{"formula": "antifluorite SiSr2", "case": "+1.6% biaxial strain parallel to (001), zero out-of-plane strain", "xc": "DFT-PBEsol", "energy relative to the unstrained cell [meV/atom]": 3.702, "mean in-plane stress, positive in tension [GPa]": 1.227}
{"formula": "AlGa7S3Se5", "sg": "P3m1, no. 156", "case": "(0001) in-plane biaxial strain of +1.5%", "xc": "r²SCAN+D3(BJ)", "energy relative to the unstrained cell [meV/atom]": 4.033, "mean in-plane stress, positive in tension [GPa]": 1.886}